Computed values

When TiPt2S2Se4 in No. 156 is calculated with rVV10, the minimum optical phonon frequency ω_min at the Γ point (imaginary modes negative) is 23.99 cm-1.

We ran r²SCAN on Zr3Co2Cu3 in No. 189 (-2.25% uniaxial strain along [0001]) and found that its mean lateral strain ε_lat is 0.892 %.

When LaAuGa2 in No. 63 is calculated with r²SCAN, the N(EF) including spin-orbit coupling is 0.25 per eV per atom.

We ran r2SCAN+U on Fe4O3F5 in Cmcm and found that its max. atomic moment is 3.93 μ_B, its saturation magnetic polarisation Js is 0.09 T and its energy gain of the FM state over the most stable alternative spin configuration is -156 meV per magnetic atom.

We ran r2SCAN+U on Ni5SnF12 in No. 109 and found that its magnetic moment is 0.00 μ_B/atom.

We ran r²SCAN on Eu in Cmme and found that its europium electric field gradient (Vzz) is 1.28 ×10²¹ V/m², its electric field gradient asymmetry η at the europium nucleus is 0.16, its absolute value of the nuclear quadrupole coupling constant of europium is 27.9 MHz and its highest ν_NQR(Eu) is 8.32 MHz.

When CrRu4Ga3 in I4/mmm is calculated with r²SCAN, the Ga 4p orbital occupancy per atom is 2.1 and the barycentre of the filled part of the Ga 4p band referenced to the Fermi energy is -3.76 eV.

We ran r²SCAN on CaPdAs in No. 62 and found that its optical absorption per unit volume of a small spherical particle in water between 400 and 700 nm is 13 μm²/μm³ and its optical absorption per unit volume of a small spherical particle in water between 700 and 1350 nm is 16 μm²/μm³.